When Pt (001) deposited on Sr-terminated SrZrO3 (101) is calculated with r²SCAN+rVV10, the vertical distance across the interface is 2.39 angstrom.